compound & space group & theory & result \\
\hline
Rh₆Ga₅Sn & Cmmm & DFT (r2SCAN) & volume of the unit cell 339.4 Å³; number of atoms in the cell 24; volume per atom 14.14 Å³ \\
LaCuAl & P6̄2m & BEEF-vdW & unit-cell volume 196.3 Å³; number of formula units Z 3; volume per atom 21.81 Å³ \\
Rb₆SnI₈ & R3̄ & r2SCAN+rVV10 & volume of the conventional unit cell (hexagonal axes) 2079 Å³; number of atoms in the cell 45 \\
TiOF & P4/mmm & DFT (r2SCAN) & cell volume V (3 atoms) 32.07 Å³ \\
Sr₂Ni₃O₈ & C2/m & DFT (r2SCAN) & volume of the unit cell (26 atoms) 314.2 Å³; volume per atom 12.09 Å³ \\
Mg₂ZnSn₃O₆ & Cm & MACE-MPA-0 (machine-learned potential) & unit cell volume 411.3 Å³; number of formula units Z 2 \\
RbAg₂AuS₂ & C2/m & BLYP & unit-cell volume (Z = 2) 373.6 Å³ \\
TaV₄Mo₅ & P4/mmm & DFT (r2SCAN) & unit cell volume (Z = 1) 147.8 Å³; volume per atom 14.78 Å³ \\
ordered NaIn₀.₅Ga₀.₅S₂ & I4̄2m & DFT-LDA & volume of the conventional unit cell (16 atoms) 378.0 Å³ \\
TiAuZnAl & F-43m & rev-vdW-DF2 & conventional cell volume (16 atoms) 255.5 Å³ \\
Ba₃Lu₂O₅S & P4/mmm & DFT (r2SCAN) & cell volume (11 atoms) 211.5 Å³ \\
ScHSSe & Cmc2₁ & HSE06+D3 & unit cell volume (16 atoms) 350.0 Å³; volume per atom 21.88 Å³ \\
Y₂BiO₃Br₃ & P2₁/m & r2SCAN+rVV10 & unit cell volume 367.7 Å³; number of atoms in the cell 18; volume per atom 20.43 Å³ \\
VMo₂Se₄Te₂ & P3m1 & r2SCAN+rVV10 & unit cell volume (Z = 1) 206.6 Å³ \\
Ge₂As₂S₅ & P3̄m1 & r2SCAN+rVV10 & conventional cell volume 179.2 Å³; number of formula units Z 1 \\
TaNi₂Al₃ & P4/mmm & hybrid DFT (HSE06) & conventional cell volume (Z = 1) 79.82 Å³; volume per atom 13.30 Å³ \\